First-principles data

| formula | symmetry | functional | isochoric heat capacity (50 K) [J/(mol K)] | isochoric heat capacity (100 K) [J/(mol K)] | isochoric heat capacity (200 K) [J/(mol K)] | isochoric heat capacity (298 K) [J/(mol K)] | isochoric heat capacity (600 K) [J/(mol K)] | isochoric heat capacity (1000 K) [J/(mol K)] |
|---|---|---|---|---|---|---|---|---|
| ZnWN₂ | P6₃mc, #186 | DFT-r2SCAN | 11.2 | 30.0 | 56.0 | 72.4 | 90.8 | 96.4 |